Calculated properties

Al₆Ca₁₀Si₁₃N₃₀ in P1 by DFT-r2SCAN => conduction-band effective mass 1.60 m_e
W₅NbTa₆ in Immm by DFT-r2SCAN => ε_2^inter(0.5 eV) 37, ε_2^inter(0.75 eV) 16, ε_2^inter(1 eV) 15, ε_2^inter(1.25 eV) 17, ε_2^inter(1.5 eV) 19, ε_2^inter(2 eV) 14